First-principles data

Ruddlesden-Popper Ba2RuO4
functional: r2SCAN meta-GGA
calculated density: 6.74 g/cm^3
E_hull (compound itself excluded from the hull): -8 meV atom⁻¹
density of states at the Fermi level: 0.30 per eV per atom

rhombohedral Mn3In2Te3O18 (R32, no. 155)
functional: r2SCAN meta-GGA
calculated density: 5.82 g/cm^3
E_hull (compound itself excluded from the hull): 29 meV atom⁻¹
E_coh: 4.29 eV/atom

orthorhombic LiNbO3 (lithium metaniobate) (Pca21, no. 29)
functional: r2SCAN meta-GGA
calculated density: 4.63 g/cm^3
E_hull (compound itself excluded from the hull): 17 meV atom⁻¹
E_coh: 6.09 eV/atom
experiment: LiNbO3 (point group 3m, R3c): density 4.7 g/cm³ (single crystal)

Ru2WO6 (P21/c)
functional: r2SCAN meta-GGA
calculated density: 8.52 g/cm^3
E_hull (compound itself excluded from the hull): 44 meV atom⁻¹
E_coh: 5.76 eV/atom

orthorhombic CaCdHf2O6 (Imm2, no. 44)
functional: r2SCAN meta-GGA
calculated density: 7.886 g/cm^3
average nearest-neighbor distance: 2.109 angstrom
cell parameter a: 5.752 angstrom
b lattice parameter: 7.946 angstrom
c-axis lattice parameter: 5.578 angstrom
avg. NN distance at the Cd site (5 neighbors): 2.348 angstrom

orthorhombic PtSc2O4 (Cmce, no. 64), nonmagnetic calculation
functional: r2SCAN meta-GGA
calculated density: 6.69 g/cm^3
E_coh: 6.39 eV/atom

orthorhombic Fe5Si3 (Pbam, no. 55)
functional: r2SCAN meta-GGA
calculated density: 6.71 g/cm^3
E_hull (compound itself excluded from the hull): 96 meV atom⁻¹
E_coh: 4.82 eV/atom
density of states at the Fermi level: 0.52 per eV per atom
experiment: Fe5Si3 (P63/mcm): density 6.474 g/cm³ (X-ray)

trigonal InSi2Sb (P3, no. 143)
functional: r2SCAN+rVV10
calculated density: 4.53 g/cm^3
E_hull (compound itself excluded from the hull): 81 meV atom⁻¹
E_coh: 3.79 eV/atom
density of states at the Fermi level: 0.11 per eV per atom

Cs2N2F (C2/m)
functional: r2SCAN meta-GGA
calculated density: 3.96 g/cm^3
E_hull (compound itself excluded from the hull): 23 meV atom⁻¹

BaAuP (P63/mmc)
functional: r2SCAN meta-GGA
calculated density: 7.84 g/cm^3
E_hull (compound itself excluded from the hull): -71 meV atom⁻¹
E_coh: 3.98 eV/atom
density of states at the Fermi level: 0.07 per eV per atom

tetragonal AlMo2O6 (P42/mnm, no. 136), nonmagnetic calculation
functional: r2SCAN meta-GGA
calculated density: 5.71 g/cm^3
E_coh: 5.97 eV/atom
density of states at the Fermi level: 0.301 per eV per atom

Y3Ni8Ge8 (C2/m)
functional: r2SCAN meta-GGA
calculated density: 7.57 g/cm^3
E_hull (compound itself excluded from the hull): 55 meV atom⁻¹
E_coh: 4.81 eV/atom
density of states at the Fermi level: 0.48 per eV per atom

AlSi2C2N (Cmc21)
functional: r2SCAN meta-GGA
calculated density: 3.23 g/cm^3
E_hull (compound itself excluded from the hull): 41 meV atom⁻¹
E_coh: 6.19 eV/atom

monoclinic LuCu6Ta7O22 (C2, no. 5)
functional: r2SCAN meta-GGA
calculated density: 8.34 g/cm^3
E_hull (compound itself excluded from the hull): 56 meV atom⁻¹
E_coh: 6.52 eV/atom

hexagonal YAl3Ge3 (P63/mmc, no. 194)
functional: r2SCAN meta-GGA
calculated density: 4.22 g/cm^3
E_hull (compound itself excluded from the hull): 31 meV atom⁻¹
E_coh: 4.11 eV/atom
density of states at the Fermi level: 0.12 per eV per atom

cubic ScPdSn (F-43m, no. 216)
functional: DFT (PBEsol)
calculated density: 7.10 g/cm^3
E_hull (compound itself excluded from the hull): 63 meV atom⁻¹
density of states at the Fermi level: 0.99 per eV per atom